Computed values

Task: estimate the DD-r²SCANH with spin-orbit coupling result for TlNbO3 [C2/c].
Answer: computed E_gap 1.81 eV